| Compound | Method | Remark | Vibrational entropy at 300 K [k_B per atom] | Zero-point energy [meV/atom] |
|---|---|---|---|---|
| amorphous Si0.52Ge0.34Al0.14Ox | r2SCAN+rVV10 | a learned potential made the glass | 1.91 | 94.1 |
| amorphous Si74H26 at 2.096 g/cm³ | r2SCAN+rVV10 | a learned potential made the glass | 2.04 | 98.0 |
| amorphous Fe–B–P (57 at.% Fe, 25 at.% B and 18 at.% P) | r²SCAN | a learned potential made the glass | 2.73 | 55.7 |
| amorphous Sn71Ga16Zn13 oxide | r2SCAN+rVV10 | a learned potential made the glass | 2.41 | 68.2 |
| amorphous Si53Ca47 oxynitride with 37% N | r2SCAN+rVV10 | a learned potential made the glass | 1.94 | 87.3 |
| amorphous Ge–As–Te (31 at.% Ge, 32 at.% As and 37 at.% Te) | r2SCAN+rVV10 | a learned potential made the glass | 5.10 | 24.3 |
| amorphous HfTiSiOx (Hf:Ti:Si = 53:25:22) | r2SCAN+rVV10 | a learned potential made the glass | 2.18 | 77.7 |
| amorphous Ni–B–P (48 at.% Ni, 29 at.% B and 23 at.% P) | r²SCAN | a learned potential made the glass | 2.71 | 59.1 |